Computed values

With r²SCAN+rVV10, harmonic, we obtain for pyrite-type MgTe2 (element: Te) a lowest optical phonon frequency ω_opt(Γ) in r2SCAN (< 0 if imaginary) of 61 cm⁻¹, a highest zone-centre mode frequency from r²SCAN, neglecting LO–TO splitting of 223 cm⁻¹, a lowest wavenumber of the cell-doubling phonons calculated with r2SCAN (negative if imaginary) of 45 cm⁻¹, a r2SCAN imaginary soft-mode frequency (most negative value, 0 if none) of 0 cm⁻¹, a maximum phonon frequency (r2SCAN) of 255 cm⁻¹ and a centre of gravity of the r²SCAN vibrational density of states of 134 cm⁻¹.
Calculations on Cu2HgSiTe2Se2 in Fmm2 (element: Hg) with r²SCAN, harmonic yield a lowest optical phonon frequency ω_opt(Γ) in r2SCAN (< 0 if imaginary) of 23 cm⁻¹, a highest zone-centre mode frequency from r²SCAN, neglecting LO–TO splitting of 377 cm⁻¹, a lowest wavenumber of the cell-doubling phonons calculated with r2SCAN (negative if imaginary) of 19 cm⁻¹, a r2SCAN imaginary soft-mode frequency (most negative value, 0 if none) of 0 cm⁻¹, a maximum phonon frequency (r2SCAN) of 387 cm⁻¹ and a centre of gravity of the r²SCAN vibrational density of states of 143 cm⁻¹.
Calculations on KCu4Sb2 in R-3m with r²SCAN, harmonic yield a lowest optical phonon frequency ω_opt(Γ) in r2SCAN (< 0 if imaginary) of 9 cm⁻¹, a highest zone-centre mode frequency from r²SCAN, neglecting LO–TO splitting of 200 cm⁻¹, a lowest wavenumber of the cell-doubling phonons calculated with r2SCAN (negative if imaginary) of -20 cm⁻¹, a r2SCAN imaginary soft-mode frequency (most negative value, 0 if none) of -20 cm⁻¹ and a maximum phonon frequency (r2SCAN) of 212 cm⁻¹.